Formula & Symmetry & Case & Theory & Result \\
\hline
Ga3AlP4 & Pmm2 & - & DFT (PBEsol) & E_f -0.45 eV atom⁻¹ \\
ZrNbTa₂Ge₂ & P4mm & - & rSCAN & density of states within about 0.2 eV of the Fermi energy 0.406 states/eV per atom \\
δ′-Ti₂N & - & (101)-oriented surface, Ti termination above TiN & DFT (r2SCAN) & outward displacement of the outermost Ti atoms relative to the slab centre -0.12 Å \\
Cs₆HgBr₅ & C2/m & - & r²SCAN+rVV10 & shortest Cs–Br bond length 3.54 Å; shortest Cs–Hg bond length 3.77 Å \\
ScZnIn & P6̄2m & (101̄0)-oriented surface, 19.7 Å thick film & MS1 & computed E_g 0.00 eV \\
NdRhGe₂ & Cmcm & - & DFT (r2SCAN) & B_0 112 GPa \\
orthorhombic Ni₂Si & - & point defect Bᵢ & DFT (r2SCAN) & E_b of one added B atom -1.91 eV; ΔV_rel(B_i) 10.6 Å^3; change in the cell's net magnetic moment due to a single boron interstitial 0.00 μ_B \\
MgAg14Sn & P4/mmm & - & DFT (r2SCAN) & volume 17.7 Å^3/atom \\